Calculated properties

PBEsol gives Co_Ni in AgInNi4 (space group F-43m) (1 out of 16) (remark: doubtful) a ΔV_atom/V_atom of 0.046 %.